With PBEsol with Hubbard-I f levels, we obtain for cubic Ba2YbSbO6 [#225] a calculated electronic gap Eg in the Hubbard-I treatment, where it is closed or a 4f state defines it of 3.8 eV.